Computed values

Within r²SCAN+U, rhombohedral Mg₈Mn₃O₁₁ (R3̄m, no. 166) is found to have a lowest optical vibration of 58 cm⁻¹.